Simulation summary

formula; system; method; remark; shift of the electron barrier (doped less clean) [eV]
Pt_Ti substitutional defect at the interface between TiSi(001) and Si(111); 1.95×10¹⁴ per cm²; r2SCAN; "another sort of site lies lower; an idealized interface; this method failed its lab check"; 0.39
Sn in place of Si at the interface of CoSi2(111) on Si(111), type B; 1.95×10¹⁴ per cm²; r2SCAN; "an idealized interface; this method failed its lab check"; -0.10
Be in place of In at the interface of Au(001) on InP(001); 1.43×10¹⁴ per cm²; r2SCAN; "an idealized interface; this method failed its lab check on Si and Ge"; 0.48
O as an interstitial at the interface of TiSi(010) on Si(110); 1.59×10¹⁴ per cm²; HSE06; "a nearly equal site gives another shift; an idealized interface; the same calculation in r2SCAN failed its lab check"; 0.09
boron replacing germanium or silicon at the interface of Ti₅Si₃(0001) on Si₀.₅Ge₀.₅(111); 1.88×10¹⁴ per cm²; HSE06; "another sort of site lies lower; an idealized interface; the same calculation in r2SCAN failed its lab check"; -0.06